LiH2PO3 (Pna21) (at 300 K) was studied in DFT (r2SCAN), where its isochoric heat capacity per unit volume equals 2.10 MJ/(m³ K).